HISS predicts that CaSn2 (P21/m) has an electronic DOS in a window of about ±0.4 eV centered on the Fermi energy of 0.432 states/eV per atom.